Calculated properties

We ran r2SCAN+rVV10 on monoclinic C₁₀H₁₃N₅O₄ (P2₁) and found that its E(VB) − E(VB−1) is 0.00 eV.
We ran r2SCAN+U on rhombohedral Bi₂ZnFeO₆ (R3) and found that its C11 is 227 GPa, its C12 is 128 GPa, its C13 is 66.9 GPa, its C33 is 143 GPa, its C44 is 42.4 GPa and its C14 is 12.3 GPa.
We ran r2SCAN+rVV10 on monoclinic Ga₂AlAsS₃ (Cm) and found that its shear modulus is 29 GPa and its E-modulus is 73 GPa.
We ran r2SCAN on YInF6 (R-3) and found that its bulk elastic modulus is 7 GPa.
We ran phonons alone in r2SCAN, at 300 K on Nb2BN (Cmcm) and found that its 300 K mean free path of conduction electrons is 8.0 nm and its resistivity due to electron-phonon scattering at 300 K is 24.38 μΩ cm.
We ran r2SCAN with HSE06 band edges on N on S's site in LaCuOS (P4/nmm) (remark: further charges may be stable) and found that its number of singly occupied orbitals in the 0 charge state is 1 and its number of singly occupied orbitals in the -1 charge state is 0.00.
We ran r2SCAN+U on triclinic Dy₂Co(SO₄)₂(TeO₃)₂ (P-1) (remark: 4f levels left out) and found that its energy above the hull (EAH) is 0.0 meV per atom, its volumetric mass density is 5.40 g/cm3, its net non-4f magnetic moment is 3 μB per formula unit and its formation energy E_f calculated with spin–orbit coupling (SOC) is -2.145 eV/atom.
When orthorhombic VRh₂Pt (Amm2) is calculated with r2SCAN, the plasma energy is 3.82 eV, the √⟨v_F²⟩ is 3.17 ×10⁵ m/s, the product of resistivity and mean free path is 12.0 ×10⁻¹⁶ Ω m², the ωp,min is 3.63 eV, the largest principal value of ωp is 4.16 eV and the resistivity–mean free path product along the best axis is 10.3 ×10⁻¹⁶ Ω m².
When a neutral Ti-on-Zr antisite in a sheet of Zr2TiSe6 (36-atom cell, from the pure elements) is calculated with MACE-MPA-0 (machine-learned potential), the defect formation energy is 0.65 eV.
We ran r2SCAN+rVV10 on monoclinic C₁₄H₁₆N₂O₆Zn (P2₁/c) and found that its single-layer thickness (outermost atoms, center to center) is 6.77 angstrom, its layer-to-layer distance in the crystal is 5.53 angstrom and its minimum interlayer atom–atom distance is 1.74 angstrom.
We ran r2SCAN+rVV10 on a-GeSbSe (atomic ratio Ge:Sb:Se = 5:32:63) (remark: a learned potential made the glass; this method failed its lab check; its conductivities tend to be low) and found that its harmonic (Allen-Feldman) thermal conductivity at 100 K is 0.150 W/m·K, its harmonic (Allen-Feldman) thermal conductivity at 150 K is 0.159 W/m·K, its harmonic (Allen-Feldman) thermal conductivity at 200 K is 0.163 W/m·K, its harmonic (Allen-Feldman) thermal conductivity at 250 K is 0.165 W/m·K, its harmonic (Allen-Feldman) thermal conductivity at 400 K is 0.167 W/m·K and its harmonic (Allen-Feldman) thermal conductivity at 500 K is 0.168 W/m·K.
When PbAg2Se2 (I4/mmm) is calculated with MS0, the lowest photon energy hν with α ≥ 10 μm⁻¹ is 1.008 eV, the reflectance R at λ = 589 nm is 43.07 %, the RI at 589 nm is 3.688, the extinction coefficient k at 589 nm is 1.983, the RI at 193 nm is 1.743 and the extinction coefficient k at 193 nm is 1.727.
When Sc2RuCu (P4/mmm) is calculated with r2SCAN, the avg. Im ε_inter for λ from 800 to 2500 nm is 26.
We ran r2SCAN+U on CoB2O4 (C2/c) (at 600 K) and found that its median speed of heat-carrying phonons along the highest-κ direction is 3.4 km s⁻¹ and its median τph (heat carriers, highest-κ direction) is 1.3 ps.
When stannite CuZn₂GaSe₄ is calculated with derived from AMSET without the carriers' screening of phonons (r2SCAN's bands fitted to HSE06's, with spin-orbit coupling), and from the phonons' Boltzmann equation (r2SCAN+rVV10), the ZT_max (p-type, T = 600 K, κph scaled from 300 K) is 0.176.
We ran r2SCAN on K2NiF4-type Ba₂RuO₄ and found that its real part of the dielectric function at 633 nm is 5.6 and its ε″(633 nm) is 0.66.
We ran HISS+SOC on monoclinic In₂S₂Se (Cc) and found that its lowest zone-centre optic mode frequency (negative when imaginary) is 43.78 cm⁻¹.
We ran r2SCAN+rVV10 with HSE06 band edges on the Mg(Ag) defect in tetragonal Ag₂MgSiTe₄ (I-42m) (at the allowed chemical potentials that minimize its formation energy) and found that its formation energy at the VBM for charge state +1 is -0.10 eV and its formation energy at the VBM for charge state 0 is 1.30 eV.
When orthorhombic Na₂CoSe₂ (Ibam) is calculated with r2SCAN, the size of the Co NMR quadrupolar coupling CQ is 5.00 MHz, the maximum cobalt nuclear quadrupole resonance (NQR) frequency is 1.06 MHz, the electric field gradient Vzz at Se is -10.1 ×10²¹ V/m² and the Se quadrupolar asymmetry parameter ηQ is 0.32.
When monoclinic BaGa₂Ge₂O₈ (P2₁/c) (calculated at 600 K) is calculated with r2SCAN, the κL along a is 1.4 W/m·K, the b-axis lattice thermal conductivity is 1.3 W/m·K and the κL along c is 1.4 W/m·K.
We ran r2SCAN+rVV10 on monoclinic La₆As₃P₂S (C2/m) and found that its small-sphere absorption in water over the 400–700 nm range is 10 μm²/μm³ and its small-sphere absorption in water over the 700–1350 nm range is 2.9 μm²/μm³.
We ran HSE06 on the Tl(In) defect in orthorhombic Sr₃In₂P₄ (Pnnm) (with 25% thallium) and found that its unit-cell parameter a is 6.912 angstrom, its unit cell dimension b is 16.34 angstrom, its length of lattice vector c is 4.314 angstrom, its mean dopant–neighbour distance over the 4 closest atoms is 2.658 angstrom and its ΔV_atom/V_atom is 0.296 %.
When AgSc5S8 (F-43m) (at 300 K) is calculated with r2SCAN, the lattice thermal conductivity (kL) is 3.0 W/m·K, the isotopically pure lattice thermal conductivity is 3.1 W/m·K, the lattice contribution to the thermal conductivity with 100 nm grains is 1.8 W/m·K, the thermal diffusivity α (lattice only) is 1.8 mm²/s, the isochoric heat capacity Cv is 1.70 MJ/(m³ K) and the Cv-weighted anharmonic phonon linewidth as % of frequency is 1.7.
When triclinic Ge₄Zn₂O₄Br₃Cl (P1) (under 4 GPa pressure) is calculated with r2SCANh, the theoretical band-gap energy is 3.04 eV.